Crystal & Symmetry & Functional & Result \\
\hline
SnNi$_2$Sr & No. 166 & r²SCAN & modulus of the nickel nuclear quadrupole coupling e²Qq/h 13.1 MHz; highest NQR transition frequency for Ni 6.53 MHz; EFG V$_{zz}$ (Sn) 22.2 ×10²¹ V/m²; EFG asymmetry parameter η at the Sn site 0.00 \\
MnLiNaCl$_4$ & No. 74 & r2SCAN+U & modulus of the lithium nuclear quadrupole coupling e²Qq/h 0.027 MHz; highest NQR transition frequency for Li 0.014 MHz; EFG V$_{zz}$ (Mn) -2.79 ×10²¹ V/m²; EFG asymmetry parameter η at the Mn site 0.22; modulus of the manganese nuclear quadrupole coupling e²Qq/h 22.2 MHz; highest NQR transition frequency for Mn 6.61 MHz \\
LiIrS$_2$O$_8$ & No. 12 & r²SCAN & modulus of the sulfur nuclear quadrupole coupling e²Qq/h 5.34 MHz; highest NQR transition frequency for S 2.70 MHz \\
AlZn$_2$Pt$_2$PdZr$_3$ & No. 38 & r²SCAN & modulus of the zinc nuclear quadrupole coupling e²Qq/h 5.31 MHz; highest NQR transition frequency for Zn 1.45 MHz; EFG asymmetry parameter η at the Al site 0.99; modulus of the aluminum nuclear quadrupole coupling e²Qq/h 1.86 MHz; highest NQR transition frequency for Al 0.492 MHz \\
ScTi2Ta & P4/mmm & r²SCAN & modulus of the titanium nuclear quadrupole coupling e²Qq/h 11.4 MHz; highest NQR transition frequency for Ti 2.45 MHz; EFG V$_{zz}$ (Ta) 14.6 ×10²¹ V/m²; EFG asymmetry parameter η at the Ta site 0.00; modulus of the tantalum nuclear quadrupole coupling e²Qq/h 1119 MHz; highest NQR transition frequency for Ta 240 MHz \\
ZnZrPN & No. 166 & r²SCAN & modulus of the zinc nuclear quadrupole coupling e²Qq/h 12.3 MHz; highest NQR transition frequency for Zn 3.68 MHz; EFG V$_{zz}$ (P) 2.52 ×10²¹ V/m²; EFG asymmetry parameter η at the P site 0.00; EFG V$_{zz}$ (N) -1.17 ×10²¹ V/m²; EFG asymmetry parameter η at the N site 0.00 \\
BeZn$_3$Rb$_2$F$_{12}$ & No. 166 & r²SCAN & modulus of the zinc nuclear quadrupole coupling e²Qq/h 4.05 MHz; highest NQR transition frequency for Zn 1.16 MHz; EFG V$_{zz}$ (Be) 0.01 ×10²¹ V/m² \\
Ba2CaPd & Pnna & r²SCAN & modulus of the calcium nuclear quadrupole coupling e²Qq/h 3.07 MHz; highest NQR transition frequency for Ca 0.657 MHz; EFG V$_{zz}$ (Pd) 2.38 ×10²¹ V/m²; EFG asymmetry parameter η at the Pd site 0.49; modulus of the palladium nuclear quadrupole coupling e²Qq/h 38.0 MHz; highest NQR transition frequency for Pd 10.9 MHz \\
InNi$_6$Ta & No. 123 & r²SCAN & modulus of the indium nuclear quadrupole coupling e²Qq/h 23.7 MHz; highest NQR transition frequency for In 3.96 MHz \\
CuCoSc$_2$ & No. 123 & r²SCAN & modulus of the cobalt nuclear quadrupole coupling e²Qq/h 7.30 MHz; highest NQR transition frequency for Co 1.56 MHz; EFG V$_{zz}$ (Cu) -2.17 ×10²¹ V/m²; EFG asymmetry parameter η at the Cu site 0.00; modulus of the copper nuclear quadrupole coupling e²Qq/h 11.5 MHz; highest NQR transition frequency for Cu 5.76 MHz \\
CaCrRhP2 & I-4m2 & r²SCAN & modulus of the chromium nuclear quadrupole coupling e²Qq/h 2.77 MHz; highest NQR transition frequency for Cr 1.45 MHz; EFG V$_{zz}$ (Rh) 3.27 ×10²¹ V/m²; EFG asymmetry parameter η at the Rh site 0.41; EFG V$_{zz}$ (P) 5.85 ×10²¹ V/m²; EFG asymmetry parameter η at the P site 0.90 \\
CuTa$_4$Ge & No. 97 & r²SCAN & modulus of the copper nuclear quadrupole coupling e²Qq/h 18.8 MHz; highest NQR transition frequency for Cu 9.42 MHz; EFG V$_{zz}$ (Ge) 5.50 ×10²¹ V/m²; EFG asymmetry parameter η at the Ge site 0.00; modulus of the germanium nuclear quadrupole coupling e²Qq/h 26.1 MHz; highest NQR transition frequency for Ge 4.34 MHz \\